Calculated properties

Calculations on HO₃P in #14 with HSE yield a calculated least direct gap of 7.50 eV and a calculated band gap with spin-orbit coupling of 7.45 eV.
With HSE, we obtain for potassium ferricyanide (K₃Fe(CN)₆), 1M polytype a calculated least direct gap of 3.12 eV.